Calculated properties

When TaMoAsBi in Imm2, orthorhombic is calculated with DFT (r2SCAN), the cell volume V is 172.8 Å³, the number of formula units Z is 2 and the volume per atom is 21.61 Å³.